Compound  Symmetry  Case  Method  γ [mJ/(mol K²)]
HfVSe₂Te₂  P6̄m2  same cell size and shape as HfMoSe₂Te₂  PBEsol+DMFT  24.984
InAuNiSn  P3m1  -0.75% biaxial strain in the (11-20) plane  PBEsol+DMFT  5.296